Formula  Space group  Case  Theory  Largest Te–ligand distance in the first coordination shell [Å]  ΔV/V0 [%]
monoclinic GeSbTe₃  No. 11  under 2 GPa pressure  r²SCAN+rVV10  3.073  -4.919